Computed values

Task: estimate the r2SCAN result for Rh<sub>2</sub>Zn<sub>5</sub> in Pbam, no. 55.
Answer: Im ε<sub>inter</sub> at ħω = 3 eV 11 and Im ε<sub>inter</sub> at ħω = 5 eV 8.8

Q: What does r2SCAN give for Zr2TaAu in Pmmm?
A: The Im ε<sub>inter</sub> at ħω = 0.5 eV is 65, the Im ε<sub>inter</sub> at ħω = 0.75 eV is 53, the Im ε<sub>inter</sub> at ħω = 1 eV is 41, the Im ε<sub>inter</sub> at ħω = 1.25 eV is 32, the Im ε<sub>inter</sub> at ħω = 1.5 eV is 26 and the Im ε<sub>inter</sub> at ħω = 2 eV is 24.

Task: estimate the r2SCAN result for Sc4TiRh5 in P4/mmm.
Answer: Im ε<sub>inter</sub> at ħω = 3 eV 9.7 and Im ε<sub>inter</sub> at ħω = 5 eV 12

Task: estimate the r2SCAN result for CaCuAg in P-6m2, no. 187.
Answer: Im ε<sub>inter</sub> at ħω = 0.5 eV 26, Im ε<sub>inter</sub> at ħω = 0.75 eV 5.8, Im ε<sub>inter</sub> at ħω = 1 eV 3.6, Im ε<sub>inter</sub> at ħω = 1.25 eV 23, Im ε<sub>inter</sub> at ħω = 1.5 eV 16 and Im ε<sub>inter</sub> at ħω = 2 eV 8.8

Q: What does r2SCAN give for La<sub>2</sub>PdPt in P2<sub>1</sub>/m, no. 11?
A: The Im ε<sub>inter</sub> at ħω = 3 eV is 12 and the Im ε<sub>inter</sub> at ħω = 5 eV is 8.5.

Q: What does r2SCAN give for La<sub>2</sub>Rh<sub>3</sub>ZnSi<sub>4</sub> in P-4m2, no. 115?
A: The Im ε<sub>inter</sub> at ħω = 3 eV is 9.7 and the Im ε<sub>inter</sub> at ħω = 5 eV is 8.5.

Task: estimate the r2SCAN result for rhombohedral FrRu₂O₈ in R3̄m.
Answer: Im ε<sub>inter</sub> at ħω = 0.5 eV 0.15, Im ε<sub>inter</sub> at ħω = 0.75 eV 0.00, Im ε<sub>inter</sub> at ħω = 1 eV 0.00, Im ε<sub>inter</sub> at ħω = 1.25 eV 0.00, Im ε<sub>inter</sub> at ħω = 1.5 eV 0.00 and Im ε<sub>inter</sub> at ħω = 2 eV 0.00

Task: estimate the r2SCAN+rVV10 result for Ba<sub>2</sub>AuZnN in P2<sub>1</sub>/m, no. 11.
Answer: Im ε<sub>inter</sub> at ħω = 3 eV 10 and Im ε<sub>inter</sub> at ħω = 5 eV 4.7

Q: What does r2SCAN give for Ca<sub>2</sub>AlSi in P2<sub>1</sub>/m, no. 11?
A: The Im ε<sub>inter</sub> at ħω = 3 eV is 11 and the Im ε<sub>inter</sub> at ħω = 5 eV is 6.0.

Q: What does r2SCAN give for Ti<sub>4</sub>AlC<sub>2</sub>P in P-6m2, no. 187?
A: The Im ε<sub>inter</sub> at ħω = 3 eV is 16 and the Im ε<sub>inter</sub> at ħω = 5 eV is 13.

Task: estimate the r2SCAN result for ScZr<sub>5</sub>N<sub>4</sub> in C2/m, no. 12.
Answer: Im ε<sub>inter</sub> at ħω = 3 eV 10 and Im ε<sub>inter</sub> at ħω = 5 eV 5.6

Q: What does r2SCAN give for La<sub>2</sub>Ni<sub>3</sub>Ru in R-3m, no. 166?
A: The Im ε<sub>inter</sub> at ħω = 0.5 eV is 61, the Im ε<sub>inter</sub> at ħω = 0.75 eV is 49, the Im ε<sub>inter</sub> at ħω = 1 eV is 44, the Im ε<sub>inter</sub> at ħω = 1.25 eV is 45, the Im ε<sub>inter</sub> at ħω = 1.5 eV is 42 and the Im ε<sub>inter</sub> at ħω = 2 eV is 23.

Q: What does r2SCAN+rVV10 give for Ba<sub>2</sub>IrSbN in P4/mmm, no. 123?
A: The Im ε<sub>inter</sub> at ħω = 3 eV is 9.2 and the Im ε<sub>inter</sub> at ħω = 5 eV is 5.7.

Task: estimate the r2SCAN result for La2Pd4GaAl3 in P-4m2.
Answer: Im ε<sub>inter</sub> at ħω = 0.5 eV 96, Im ε<sub>inter</sub> at ħω = 0.75 eV 55, Im ε<sub>inter</sub> at ħω = 1 eV 38, Im ε<sub>inter</sub> at ħω = 1.25 eV 26, Im ε<sub>inter</sub> at ħω = 1.5 eV 18 and Im ε<sub>inter</sub> at ħω = 2 eV 11

Q: What does r2SCAN give for Ti<sub>4</sub>TaAl<sub>5</sub> in P4/mmm, no. 123?
A: The Im ε<sub>inter</sub> at ħω = 3 eV is 13 and the Im ε<sub>inter</sub> at ħω = 5 eV is 9.0.

Q: What does r2SCAN+rVV10 give for tetragonal BaSnSe₂F in P4/nmm?
A: The Im ε<sub>inter</sub> at ħω = 0.5 eV is 0.12, the Im ε<sub>inter</sub> at ħω = 0.75 eV is 1.8, the Im ε<sub>inter</sub> at ħω = 1 eV is 1.8, the Im ε<sub>inter</sub> at ħω = 1.25 eV is 4.6, the Im ε<sub>inter</sub> at ħω = 1.5 eV is 6.3 and the Im ε<sub>inter</sub> at ħω = 2 eV is 6.2.

Task: estimate the r2SCAN result for ZrPdPtZn in F-43m, no. 216.
Answer: Im ε<sub>inter</sub> at ħω = 0.5 eV 94, Im ε<sub>inter</sub> at ħω = 0.75 eV 104, Im ε<sub>inter</sub> at ħω = 1 eV 32, Im ε<sub>inter</sub> at ħω = 1.25 eV 11, Im ε<sub>inter</sub> at ħω = 1.5 eV 6.4 and Im ε<sub>inter</sub> at ħω = 2 eV 7.9

Task: estimate the r2SCAN result for Zr<sub>2</sub>In<sub>5</sub> in P4/mbm, no. 127.
Answer: Im ε<sub>inter</sub> at ħω = 0.5 eV 57, Im ε<sub>inter</sub> at ħω = 0.75 eV 36, Im ε<sub>inter</sub> at ħω = 1 eV 39, Im ε<sub>inter</sub> at ħω = 1.25 eV 33, Im ε<sub>inter</sub> at ħω = 1.5 eV 31 and Im ε<sub>inter</sub> at ħω = 2 eV 21

Task: estimate the r2SCAN result for La<sub>2</sub>Cu<sub>5</sub>Au<sub>5</sub> in Pmmm, no. 47.
Answer: Im ε<sub>inter</sub> at ħω = 3 eV 10 and Im ε<sub>inter</sub> at ħω = 5 eV 6.9

Q: What does r2SCAN give for Sc<sub>5</sub>Cu<sub>2</sub>Ga<sub>5</sub> in C2/m, no. 12?
A: The Im ε<sub>inter</sub> at ħω = 3 eV is 11 and the Im ε<sub>inter</sub> at ħω = 5 eV is 11.

Q: What does r2SCAN give for La<sub>4</sub>Ge<sub>5</sub>Si<sub>2</sub> in P2/m, no. 10?
A: The Im ε<sub>inter</sub> at ħω = 0.5 eV is 61, the Im ε<sub>inter</sub> at ħω = 0.75 eV is 42, the Im ε<sub>inter</sub> at ħω = 1 eV is 36, the Im ε<sub>inter</sub> at ħω = 1.25 eV is 35, the Im ε<sub>inter</sub> at ħω = 1.5 eV is 28 and the Im ε<sub>inter</sub> at ħω = 2 eV is 18.

Task: estimate the r2SCAN result for TaPd<sub>5</sub>Al in P4/mmm, no. 123.
Answer: Im ε<sub>inter</sub> at ħω = 3 eV 23 and Im ε<sub>inter</sub> at ħω = 5 eV 6.8

Task: estimate the r2SCAN result for MoFe<sub>4</sub>Ir in F-43m, no. 216.
Answer: Im ε<sub>inter</sub> at ħω = 0.5 eV 106, Im ε<sub>inter</sub> at ħω = 0.75 eV 63, Im ε<sub>inter</sub> at ħω = 1 eV 39, Im ε<sub>inter</sub> at ħω = 1.25 eV 33, Im ε<sub>inter</sub> at ħω = 1.5 eV 38 and Im ε<sub>inter</sub> at ħω = 2 eV 40

Task: estimate the r2SCAN result for ZrAl in P4/mmm.
Answer: Im ε<sub>inter</sub> at ħω = 0.5 eV 28, Im ε<sub>inter</sub> at ħω = 0.75 eV 32, Im ε<sub>inter</sub> at ħω = 1 eV 20, Im ε<sub>inter</sub> at ħω = 1.25 eV 17, Im ε<sub>inter</sub> at ħω = 1.5 eV 17 and Im ε<sub>inter</sub> at ħω = 2 eV 16

Q: What does r2SCAN give for Ti<sub>6</sub>Pt<sub>7</sub>Al<sub>16</sub> in Fm-3m, no. 225?
A: The Im ε<sub>inter</sub> at ħω = 0.5 eV is 34, the Im ε<sub>inter</sub> at ħω = 0.75 eV is 32, the Im ε<sub>inter</sub> at ħω = 1 eV is 26, the Im ε<sub>inter</sub> at ħω = 1.25 eV is 25, the Im ε<sub>inter</sub> at ħω = 1.5 eV is 22 and the Im ε<sub>inter</sub> at ħω = 2 eV is 26.

Q: What does r2SCAN give for YAg<sub>3</sub>Ti<sub>4</sub>O<sub>12</sub> in Im-3, no. 204?
A: The Im ε<sub>inter</sub> at ħω = 3 eV is 4.2 and the Im ε<sub>inter</sub> at ħω = 5 eV is 5.3.

Q: What does r2SCAN give for Sr2MgAu4Ga3 in P-4m2?
A: The Im ε<sub>inter</sub> at ħω = 3 eV is 6.0 and the Im ε<sub>inter</sub> at ħω = 5 eV is 5.6.

Q: What does r2SCAN give for Sc3Ru2Ir in P4/mmm?
A: The Im ε<sub>inter</sub> at ħω = 3 eV is 12 and the Im ε<sub>inter</sub> at ħω = 5 eV is 14.

Q: What does r2SCAN+rVV10 give for NiS<sub>2</sub> in R-3m, no. 166?
A: The Im ε<sub>inter</sub> at ħω = 3 eV is 9.8 and the Im ε<sub>inter</sub> at ħω = 5 eV is 4.6.

Task: estimate the r2SCAN result for RhIr<sub>7</sub> in Fm-3m, no. 225.
Answer: Im ε<sub>inter</sub> at ħω = 3 eV 17 and Im ε<sub>inter</sub> at ħω = 5 eV 5.8

Task: estimate the r2SCAN+rVV10 result for CaLa<sub>2</sub>YTe<sub>4</sub> in P2/m, no. 10.
Answer: Im ε<sub>inter</sub> at ħω = 3 eV 2.3 and Im ε<sub>inter</sub> at ħω = 5 eV 9.2

Task: estimate the r2SCAN result for Y<sub>3</sub>AgZn<sub>8</sub> in R3m, no. 160.
Answer: Im ε<sub>inter</sub> at ħω = 0.5 eV 116, Im ε<sub>inter</sub> at ħω = 0.75 eV 68, Im ε<sub>inter</sub> at ħω = 1 eV 55, Im ε<sub>inter</sub> at ħω = 1.25 eV 35, Im ε<sub>inter</sub> at ħω = 1.5 eV 23 and Im ε<sub>inter</sub> at ħω = 2 eV 20